Simulation summary

* Zr3Ru4Bi(100) slab in P4/mmm, no. 123: RPBE adsorption energy of whole N2 in RPBE -0.89 eV